## Cs₂AgYCl₆ [Fm-3m], using the Cs₂AgSbCl₆ cell parameters
HSE06 results
calculated E_gap: 5.39 eV

## ScNbCo₂Bi₂ [Pmn2₁], holes
HSE06 + spin-orbit coupling results
maximum S²σ/τ at 300 K: 5.7 ×10¹⁰ W/(m K² s)
maximum S²σ/τ at 600 K: 17 ×10¹⁰ W/(m K² s)
maximum S²σ/τ at 900 K: 31 ×10¹⁰ W/(m K² s)

## Hf3Ti3CoTe2 [P-62m]
r2SCAN results
magnitude of e²qQ/h at the Ti site: 28.9 MHz
highest-frequency Ti NQR line: 5.68 MHz
principal EFG component V_zz at the Co site: 6.40 ×10²¹ V/m²
EFG asymmetry (Co): 0.00
magnitude of e²qQ/h at the Co site: 65.0 MHz
highest-frequency Co NQR line: 13.9 MHz

## Mg₂TeSe [P3m1], point defect Li_Mg, at (0, 0, 0) on Wyckoff site 1a, growth optimized to form this defect
r2SCAN+rVV10 with HSE06 band edges results
remark: further charges may be stable
defect formation energy ΔH_D,q (q = 0, E_F = E_V): 1.08 eV
defect formation energy ΔH_D,q (q = -1, E_F = E_V): 1.62 eV

## silver zinc phosphate (AgZnPO₄) [P2₁], point defect Li_Zn, Wyckoff site 2a, x = 0.48, y = 0.69, z = 0.17
r2SCAN with HSE06 band edges results
remark: further charges may be stable
zero-phonon line (ZPL) for electron capture at q = 0: 2.17 eV
Franck–Condon shift for electron capture at charge 0: 1.15 eV
avg. phonon energy (e⁻ capture at q = 0): 61 meV
classical electron capture barrier ΔE_b (initial charge 0): 0.23 eV
peak photon energy emitted if electron capture by the 0 charge state is radiative: 1.02 eV
FWHM at 300 K of the luminescence from electron capture by a centre of charge 0: 0.69 eV

## CaLaZn₄ [Imm2]
r2SCAN results
elastic tensor component C11: 116 GPa
elastic tensor component C12: 24.4 GPa
elastic tensor component C13: 38.7 GPa
elastic tensor component C22: 78.8 GPa
elastic tensor component C23: 29.8 GPa
elastic tensor component C33: 77.8 GPa

## potassium tetraperoxoniobate (K₃Nb(O₂)₄) [I-42m], holes
r2SCAN + spin-orbit coupling results
remark: The holes are so heavy that they may hop rather than move in bands, which the calculation assumes
absolute Seebeck coefficient S(T = 600 K) at doping level N = 1e+18 cm⁻³: 796 μV/K
absolute Seebeck coefficient S(T = 600 K) at doping level N = 1e+19 cm⁻³: 598 μV/K
absolute Seebeck coefficient S(T = 600 K) at doping level N = 1e+20 cm⁻³: 399 μV/K
absolute Seebeck coefficient S(T = 600 K) at doping level N = 1e+21 cm⁻³: 201 μV/K

## Mg2Pd3Si2 [R3m]
r2SCAN results
fraction of daylight transmitted by a 10-nm-thick film: 52 %
hyperbolic bandwidth: 0.00 eV
average interband dielectric loss factor ε″ over the 800–2500 nm band: 28

## BaMg₄Mn₆O₁₅ [Im-3m]
r2SCAN+U results
mean Ba on-site force constant: 31 N/m
mean Mg on-site force constant: 182 N/m
mean Mn on-site force constant: 370 N/m
mean O on-site force constant: 182 N/m

## FeCo3Mn4 [Im-3m]
PET-OMat-S (machine-learned potential) results
frequency of the lowest Γ-point optical mode (negative values denote imaginary frequencies): 173.7 cm-1

## SrVSi₂O₆ [C2/c], at T = 300 K
r2SCAN+U results
κ_ph ∥ a: 6.9 W/(m·K)
κ_L along b: 5.1 W/(m·K)
lattice thermal conductivity along [001]: 8.4 W/(m·K)

## Ru₂Te₃Se [Pm]
r2SCAN+rVV10 results
energy per unit area required to peel a layer from the bulk: 24.5 meV Å⁻²
energy cost per atom of exfoliating a layer: 95 meV atom⁻¹
ΔV_vac across the monolayer: 0.44 eV

## BaFe₂TiO₆ [R3m]
r2SCAN+U results
mean atomic volume: 12.3 Å^3/atom

## La₂Ru₂Ga₂B [C2/m]
r2SCAN results
reflectance at 450 nm: 48 %
reflectance at 550 nm: 47 %
reflectance at 633 nm: 47 %
reflectance at 650 nm: 47 %

## V4W2Al3 [P-1]
r2SCAN results
principal EFG component V_zz at the W site: 17.3 ×10²¹ V/m²
EFG asymmetry (W): 0.30

## Ba₂Sn₃Bi₄ [P-1]
r2SCAN+rVV10 results
mean atomic volume: 35.3 Å^3/atom

## Ga₄PAs₂Sb [Amm2], point defect C_P, substituted fraction x = 1/4
AM05 results
calculated electronic gap between occupied and empty levels: 0.000 eV

## CuZnAl [Imm2]
r2SCAN results
average Bader volume per Cu atom: 15.7 Å³
average Bader volume per Zn atom: 15.2 Å³
average Bader volume per Al atom: 9.5 Å³

## ZnIn2Te2Se2 [P1], at 300 K
r2SCAN+rVV10 results
frequency at 50% cumulative lattice thermal conductivity for 100 nm grains: 37 cm-1
frequency at 90% cumulative lattice thermal conductivity for 100 nm grains: 66 cm-1

## LaMg2NbN4 [Pmn21], N vacancy, site 4b at 0.22 0.66 0.61
DD-RSH-CAM results
remark: further charges may be stable
charge-state transition level (0/-) referenced to the VBM: 3.62 eV
charge-state transition level (0/-) under the CBM: 0.34 eV
charge-state transition level (-/2-) referenced to the VBM: 3.93 eV
charge-state transition level (-/2-) under the CBM: 0.02 eV

## Hf2SiNi4Ge4 [Immm]
SOGGA11 results
remark: doubtful: it includes the strain energy of another functional's geometry
E_f: -0.44 eV/atom

## BiZnCl₄ [P4/nnc], neutral point defect Va_Bi
r2SCAN results
change in net magnetic moment per vacancy: 1 μB

## ZrSnPt3Se10 [P3m1], at 3 GPa
LDA results
mean atomic volume: 20.2 Å^3/atom

## Y₄Ga₂O₉ [Pbcn]
r2SCAN shifted to the HSE06 gap results
a-axis refractive index at 589 nm: 1.87
RI at 589 nm (along b): 1.91
index of refraction along c at a wavelength of 589 nm: 1.91